Computed values

r²SCAN+U predicts that sarcopside-type Co3(PO4)2 (absolute temperature 300 K) has a median MFP of heat-carrying phonons of 24 nm, a v_median of heat-carrying phonons of 3.1 km/s and a median relaxation time of heat-carrying phonons of 6.7 ps.
r²SCAN+U predicts that Bi2FePd3O8 (P-1, triclinic) (absolute temperature 600 K) has a median MFP of heat-carrying phonons of 13 nm, a v_median of heat-carrying phonons of 2.2 km/s and a median relaxation time of heat-carrying phonons of 5.9 ps.
r2SCAN meta-GGA predicts that CaZrO3 (R3c, rhombohedral) (absolute temperature 300 K) has a median MFP of heat-carrying phonons of 44 nm, a v_median of heat-carrying phonons of 3.8 km/s and a median relaxation time of heat-carrying phonons of 11 ps.
r²SCAN+rVV10 gives Pb15TiO17 (Pmm2, orthorhombic) (absolute temperature 300 K) a median MFP of heat-carrying phonons of 25 nm, a v_median of heat-carrying phonons of 1.5 km/s and a median relaxation time of heat-carrying phonons of 18 ps.